First-principles data

Task: estimate the r²SCAN, averaged at 300 K result for alpha-lanthanum disulphide.
Answer: mean hole mass 0.56 mₑ